Calculations on Ca7Si3N2 [P2/m] with r²SCAN yield an average Bader volume of Ca of 14.5 Å³, an average Bader volume of Si of 41.5 Å³ and an average Bader volume of N of 19.3 Å³. Calculations on BaSbO2Cl [Cmcm] with r²SCAN yield a net spin moment of 0.00 Bohr magnetons per atom. Calculations on Mg3Rh3Sb [R-3m] with r²SCAN yield an optical dielectric constant (real part, 633 nm) of -2.0 and a dielectric loss factor ε″ at 633 nm wavelength of 22. With r²SCAN, we obtain for IrBiSb [P21/c] a color coordinate L* of 76, a redness (a*) of 1, a colour coordinate b* of -2 and a CIELAB chroma C* of 2. With r2SCAN+rVV10, we obtain for CsLa2AgSe4 [Cmcm] a density of states effective mass for electrons of 1.1 m₀, an electron effective density of states (Nc) at 300 K of 2.9e+19 per cm³, an energy difference between the first and second conduction bands of 0.00 eV, an effective hole mass of 1.5 m₀, a hole DOS mass mdh of 2.5 m₀ and an effective DOS Nv (T = 300 K) of 9.7e+19 per cm³. Calculations on Rb2TlZrOF5 [I4mm] with r²SCAN yield a Vzz(Rb) of 2.26 ×10²¹ V/m², a rubidium electric field gradient (EFG) asymmetry parameter of 0.26, a Rb NQCC (absolute value) of 7.28 MHz, a highest Rb NQR frequency of 3.68 MHz, a Vzz(Tl) of -18.4 ×10²¹ V/m² and a thallium electric field gradient (EFG) asymmetry parameter of 0.00. With r²SCAN, we obtain for LiCdPTe4 [I-4] (-2.4% strain along [110], no Poisson relaxation) a min. optical phonon freq. at Γ (imag. as negative) of 27.50 cm⁻¹. With PBEsol, we obtain for NiAs-type ScTe (under uniaxial strain of +1.5% in the [11-20] direction) an electronic density of states near the Fermi level (within about 0.2 eV) of 0.800 states/eV per atom, a ΔE vs. the undeformed cell of 1.177 meV atom⁻¹ and an axial stress under uniaxial loading (tensile positive) of 1.020 GPa. With HSE06, we obtain for Sr3Mg2Cu2As4 [P-3m1] a formation energy of -1.01 eV atom⁻¹. With HISS, we obtain for RbIn4 [I4/mmm] an electronic density of states near the Fermi level (within about 0.4 eV) of 0.286 states/eV per atom. Calculations on LaSiO3F [P-62c] with r²SCAN (remark: signs depend on the cell's orientation) yield a r11^ion of -1.39 pm/V. With r²SCAN, we obtain for Fe7Co [P2/m] a volume per atom of 11.6 Å³ per atom.